Calculated properties

We ran SevenNet-0 (machine-learned potential) on rock-salt SnTe and found that its unit-cell volume is 263.3 Å³, its number of atoms in the cell is 8 and its volume per atom is 32.91 Å³. We ran PBE on Cu5S3Se2 (space group R3m) and found that its unit-cell volume (hexagonal axes) is 567.8 Å³ and its number of formula units Z is 3. We ran PBE on ScY₂LaO₆ (space group R3) and found that its unit-cell volume (hexagonal axes) is 434.1 Å³ and its number of atoms in the cell is 30. When Bi₅Sb₃Te₁₂ (space group Pm) is calculated with PBEsol, the unit-cell volume (20 atoms) is 656.4 Å³.